Simulation summary

1. tetragonal barium gold zinc antimonide Ba2Au3ZnSb4 in P-4m2: r2SCAN+rVV10 interband imaginary permittivity ε″ at 0.5 eV 36, interband imaginary permittivity ε″ at 0.75 eV 17, interband imaginary permittivity ε″ at 1 eV 13, interband imaginary permittivity ε″ at 1.25 eV 12, interband imaginary permittivity ε″ at 1.5 eV 14, interband imaginary permittivity ε″ at 2 eV 15
2. cubic CN7Ti8 in Fm-3m: r2SCAN meta-GGA Bader partial charge averaged over Ti sites 1.84 e, Bader partial charge averaged over C sites -1.98 e, Bader partial charge averaged over N sites -1.82 e
3. orthorhombic technetium manganese boride TcMn2B in Cmcm, u: 6.0, double counting: fixed, bands: pbesol, kelvin: 600: PBEsol+DMFT at 600 K with U = 6 eV and a fixed double counting magnetic-ion contribution to the states at the poorer edge of the DMFT gap (0 if there is no gap or a wide band sets it) 0.00 %
4. cubic calcium palladium boride Ca2Pd6B in Fm-3m: r2SCAN meta-GGA bare conduction-electron plasma energy Ep 4.05 eV, lowest plasmon excitation energy 10.88 eV, plasmonic figure of merit −ε′/ε″ at 633 nm 0.16, total solar absorptance of an opaque surface 45 %, T_vis of a 10 nm film 28 %, mean imaginary part of the interband dielectric function from 800 to 2500 nm 19
5. cinnabar-type mercury selenide in P3_221: r2SCAN with spin–orbit coupling (remark: The undoped crystal's own electrons and holes change the coefficient by 10 μV/K or more up to 10¹⁸ per cm³ at 900 K, and the second set's often at heavier doping and lower temperature too. Those values hang on the gap, and on giving electrons and holes the same relaxation time. r2SCAN usually makes a gap too narrow. HSE06 gives these bands a gap of 1.40 eV) thermopower S (undoped, T = 600 K) -475 μV/K, thermopower S (undoped, T = 900 K) -342 μV/K
6. tetragonal zirconium antimonide Zr2Sb in I4/mmm: PBEsol with spin–orbit coupling SC gap 0.25 meV, spread in the pairing gap Δ 49 %, superconducting London penetration depth 69 nm, superconducting coherence length 190 nm, γ (with electron-phonon mass enhancement) 9.5 mJ/(K² mol of formula units), N(EF) for both spins 0.87 per eV per atom
7. orthorhombic scandium palladium germanide Sc4PdGe3 in Pmm2: r2SCAN meta-GGA worst-axis ρ0λ 42.8 ×10⁻¹⁶ Ω m²
8. Lu4HfZrN6 in C2/m: HSE06 hybrid DFT enthalpy of formation -1.89 eV atom⁻¹
9. tetragonal scandium zirconium magnesium nitride ScZr2MgN in P4/mmm, (001) in-plane biaxial strain of +2.4%: HSE06 hybrid DFT softest optical mode frequency at q = 0 (negative if unstable) 177.4 cm⁻¹
10. monoclinic rubidium iron oxide Rb8Fe2O7 in P2_1/c, (1 1 0) facet, Rb-terminated, with O and Rb beneath, from the bulk band edges: r2SCAN+U VBM depth below vacuum 2.12 eV
11. rhombohedral barium hexafluorosilicate in R-3: DD-RSH-CAM calculated smallest direct gap 14.69 eV
12. ScZnCrO4 in Imma, neutral Zn-on-Sc antisite, 28-atom cell: DFT (PBEsol) (remark: doubtful) net spin magnetic moment per cell 0.000 μ_B, largest atomic spin magnetic moment 2.231 μ_B
13. orthorhombic tantalum molybdenum oxide TaMoO4 in Cmmm: r2SCAN+U energy above the convex hull 30 meV atom⁻¹, density ρ 7.87 g cm⁻³, heat of formation with spin-orbit effects included -2.692 eV atom⁻¹
14. rhombohedral Al7As5Sb2 in R3m: r2SCAN meta-GGA mh* (harmonic average over directions) 0.308 m₀
15. rhombohedral FeO24P6V3 in R3: r2SCAN+U effective density of states at the valence band edge at 300 K 5.3e+20 cm^-3, separation of the two highest valence bands in the VBM spin channel 0.00 eV, ΔE to VB top of opposite spin 0.10 eV
16. Hf2RuCu in P4/mmm: r2SCAN meta-GGA DOS at EF with SOC 0.66 per eV per atom, binding energy per atom relative to free atoms (SOC included) 5.98 eV atom⁻¹